Within r²SCAN+rVV10, the chalcopyrite CdSiSb2 (100) surface is found to have a specific surface energy of 0.67 J/m2. Within r2SCAN, La-site K in hexagonal La2AuZnSi2 (space group P-6m2) (1 in 8) is found to have a substitutional energy of 2.31 eV. cubic Pd7Co (space group Fm-3m) was studied in LDA, where its DOS within ~0.2 eV of EF equals 1.682 states/eV per atom, its spin polarisation in the vicinity of the Fermi level equals -37.31 % and its largest atomic spin magnetic moment equals 2.044 μB. Within r2SCAN, Lu(TeO3)Br (space group Pnma) is found to have a minimum tellurium–oxygen bond distance d_min of 1.85 Å, a minimum lutetium–oxygen bond distance d_min of 2.13 Å and a minimum lutetium–bromine bond distance d_min of 2.91 Å. amorphous Hf–Y–Zr–Si–O–N (18.6 at.% Hf, 8.4 at.% Y, 5.5 at.% Zr, 4 at.% Si, 53.4 at.% O and 10.2 at.% N) was studied in r2SCAN (remark: a learned potential made the glass), where its static relative permittivity equals 19.612. Within r²SCAN+rVV10, Fm-3m LaS(100) on Pnma Ni2Si(001) is found to have an interfacial work of separation of 2.18 J/m2, a shortest distance across the interface of 2.20 Å and a contact potential difference Φ(LaS) − Φ(Ni2Si) of -2.74 eV. the chalcopyrite BeGeP2 (110) surface (top layer P, then BeGe, from the bulk band edges) was studied in r2SCAN, where its surface EA equals 4.42 eV. monoclinic BaLa4Cr4TiO15 (space group C2/c) was studied in HSE06, where its largest absolute integrated magnetization in any Cr atomic sphere equals 2.39 μB. Within HSE06, the monoclinic Ca4GeN4 (10-1) surface (space group P2_1/c) (top layer Ge, then N, from the bulk band edges) is found to have a surface EA of 2.03 eV. Ga/BeTe (001) was studied in r²SCAN with HSE06 band edges (remark: this method failed a lab check: a barrier's change between two contacts on one III–V crystal; this method failed a lab check: a barrier's change between two nitrides or other such compounds on Si or Ge), where its Schottky barrier Φn equals 1.64 eV and its Schottky barrier Φp equals 0.77 eV. Within r²SCAN+rVV10, KPbScBr6 (space group P-31c) is found to have a mean net atomic charge of K from Bader analysis of 0.86 e, a mean net atomic charge of Pb from Bader analysis of 1.22 e, a mean net atomic charge of Sc from Bader analysis of 1.93 e and a mean net atomic charge of Br from Bader analysis of -0.67 e. orthorhombic CsMgAgS2 (space group Cmme) (+1.5% biaxial strain in the (010) plane) was studied in r²SCAN+D3(BJ)-ATM+SOC, where its average volume per atom equals 27.5 Å³/atom.